r2SCAN run on Cs2TiGe3O9 [P6_3/m] finished: density = 4.77 g/cm^3, decomposition energy (negative if stable) = -20 meV/atom, cohesive energy = 5.11 eV atom⁻¹
r²SCAN+rVV10 run on amorphous Hf54Y30Al16 oxynitride with 40% N (remark: a learned potential made the glass) finished: density = 7.634 g/cm^3, Young's modulus of elasticity = 144.759 GPa, average number of nearest neighbors per cation = 5.675, average bond length = 2.167 Å, per-atom formation energy = -2.852 eV atom⁻¹
r2SCAN run on Y2ScS3 [P-3m1] finished: density = 4.42 g/cm^3, decomposition energy (negative if stable) = 17 meV/atom, cohesive energy = 5.72 eV atom⁻¹, Fermi-level density of states = 0.48 per eV per atom
r2SCAN run on Ca2In2I5Cl [Amm2] finished: density = 4.252 g/cm^3, average nearest-neighbour interatomic distance = 3.050 Å, lattice constant a = 11.08 Å, b lattice parameter = 4.540 Å, c = 15.22 Å, average bond length from Cl to its 2 closest atoms = 2.728 Å
r2SCAN run on Ag2Cu2FeGa3Se8 [P-4m2] finished: density = 5.57 g/cm^3, decomposition energy (negative if stable) = 30 meV/atom, cohesive energy = 3.42 eV atom⁻¹
r2SCAN run on Mg4HfN4 [P-3] finished: density = 5.08 g/cm^3, decomposition energy (negative if stable) = 96 meV/atom, cohesive energy = 4.76 eV atom⁻¹
r²SCAN+U run on CaNiF4 [C2/c] finished: density = 3.48 g/cm^3
r²SCAN+rVV10 run on melt-quenched amorphous Ge-Te-Sb (31 at.% Te and 27 at.% Sb, balance Ge) (remark: a learned potential made the glass) finished: density = 5.67 g/cm^3
r²SCAN+rVV10 run on melt-quenched amorphous Si-Al-O (cation ratio Si:Al = 93:7) (remark: a learned potential made the glass) finished: density = 2.275 g/cm^3, Young's modulus of elasticity = 72.177 GPa, average number of nearest neighbors per cation = 3.990, average bond length = 1.628 Å, per-atom formation energy = -2.965 eV atom⁻¹
r²SCAN+rVV10 run on Ag2BeSnTe4 [I-42m] finished: density = 5.93 g/cm^3, decomposition energy (negative if stable) = 57 meV/atom, cohesive energy = 3.12 eV atom⁻¹, Fermi-level density of states = 0.06 per eV per atom
r2SCAN run on FeCoAl2 [Fm-3m], without spin polarization finished: density = 6.17 g/cm^3, cohesive energy = 4.47 eV atom⁻¹, Fermi-level density of states = 0.536 per eV per atom
r2SCAN run on ZrIrBi [F-43m] finished: density = 12.23 g/cm^3, decomposition energy (negative if stable) = -140 meV/atom, cohesive energy = 5.82 eV atom⁻¹
r²SCAN+rVV10 run on PbSe2 [P-3m1] finished: density = 7.79 g/cm^3, decomposition energy (negative if stable) = 282 meV/atom, cohesive energy = 3.00 eV atom⁻¹, Fermi-level density of states = 0.60 per eV per atom
r2SCAN run on Ti5O [C2/c] finished: density = 4.75 g/cm^3, decomposition energy (negative if stable) = 12 meV/atom, cohesive energy = 5.39 eV atom⁻¹, Fermi-level density of states = 0.64 per eV per atom
r2SCAN run on K5HfO3N [P4/nmm] finished: density = 2.62 g/cm^3, decomposition energy (negative if stable) = 279 meV/atom, cohesive energy = 3.79 eV atom⁻¹
r²SCAN+rVV10 run on AgBi8Cu7O8Se2S6 [C2] finished: density = 8.56 g/cm^3, decomposition energy (negative if stable) = 13 meV/atom, cohesive energy = 3.88 eV atom⁻¹
optB86b-vdW run on BiGeTe3 [R-3] finished: density = 6.59 g/cm^3, decomposition energy (negative if stable) = 9 meV/atom
r2SCAN run on CaF2 [P42/mnm] finished: density = 2.73 g/cm^3, cohesive energy = 5.44 eV atom⁻¹ [expt.: CaF2 (CaF2 type, Fm-3m): density = 3.18 g/cm³; CaF2 (Fm-3m): cohesive energy = 370 kcal/mol]
r2SCAN run on Sr3AuPO2 [P6_3/mmc] finished: density = 6.12 g/cm^3, decomposition energy (negative if stable) = 195 meV/atom, cohesive energy = 4.51 eV atom⁻¹, Fermi-level density of states = 0.17 per eV per atom
r2SCAN run on CoAl6 [Cmcm] finished: density = 3.57 g/cm^3, decomposition energy (negative if stable) = 59 meV/atom, cohesive energy = 3.92 eV atom⁻¹, Fermi-level density of states = 0.42 per eV per atom
r2SCAN run on ZrMoC2 [R3m] finished: density = 7.51 g/cm^3, decomposition energy (negative if stable) = 120 meV/atom, cohesive energy = 7.11 eV atom⁻¹, Fermi-level density of states = 0.03 per eV per atom
r2SCAN run on Pt3RhO5 [Pmm2] finished: density = 11.31 g/cm^3, decomposition energy (negative if stable) = 78 meV/atom, cohesive energy = 4.65 eV atom⁻¹, Fermi-level density of states = 0.53 per eV per atom
r2SCAN run on ZrNb3Mo3Al [R3] finished: density = 8.249 g/cm^3, average nearest-neighbour interatomic distance = 2.636 Å, lattice constant a = 7.306 Å, c = 8.946 Å, mean bond length between the Zr site and its 12 nearest neighbours = 2.894 Å
r²SCAN+rVV10 run on melt-quenched amorphous Si20.1B17.1O56.5N6.3 (remark: a learned potential made the glass) finished: density = 2.052 g/cm^3, Young's modulus of elasticity = 46.5 GPa, average number of nearest neighbors per cation = 3.50, average bond length = 1.535 Å, per-atom formation energy = -2.54 eV atom⁻¹
r2SCAN run on Cr7Pt [I4/mmm] (remark: doubtful) finished: density = 8.466 g/cm^3, average nearest-neighbour interatomic distance = 2.584 Å, lattice constant a = 4.233 Å, c = 12.24 Å, average first-shell bond length around the Cr site = 2.749 Å
r2SCAN run on CoP2 [P2_1/c] finished: density = 5.17 g/cm^3, decomposition energy (negative if stable) = 25 meV/atom, cohesive energy = 4.33 eV atom⁻¹, Fermi-level density of states = 0.13 per eV per atom [expt.: CoP2 (monoclinic, P21/c): density = 5.08 g/cm³ (300 K)]
r²SCAN+U run on Ni7(PO4)6 [P-1] finished: density = 4.14 g/cm^3, decomposition energy (negative if stable) = 86 meV/atom, Fermi-level density of states = 0.26 per eV per atom
r2SCAN run on MoO2Cl2 [C2/m] finished: density = 2.99 g/cm^3, decomposition energy (negative if stable) = -36 meV/atom, cohesive energy = 4.41 eV atom⁻¹ [expt.: MoO2Cl2 (phase not stated): density = 3.31 g/cm³ (290 K)]